hexagonal Sc3In in P63/mmc / PET-OMAD-S (machine-learned potential) / conventional cell volume 178.5 Å³ / number of atoms in the cell 8 / volume per atom 22.31 Å³
C1 Ge4 Si3 in Cm / PBEsol / cell volume 298.8 Å³ / number of atoms in the cell 16 / volume per atom 18.68 Å³
As4 Ga2 Mg1 Si1 in P-42m / r2SCAN+rVV10 / cell volume (Z = 1) 183.0 Å³ / volume per atom 22.87 Å³
Pd4VMo7N6 in P-6m2 / r2SCAN / unit-cell volume (18 atoms) 208.3 Å³
HgMnS2 in P3m1 / LDA (remark: not the ground state) / conventional cell volume 89.63 Å³ / number of formula units Z 1
Fe1 O3 Sc1 in P63/mmc / r2SCAN+U / unit cell volume (Z = 2) 112.9 Å³
TiTaFe3Si in P63mc / r2SCAN / volume of the conventional unit cell 155.3 Å³ / number of formula units Z 2 / volume per atom 12.94 Å³
Au1 Br4 Li3 in I4/mmm / PET-OMAD-S (machine-learned potential) / volume of the unit cell (Z = 2) 335.9 Å³ / volume per atom 20.99 Å³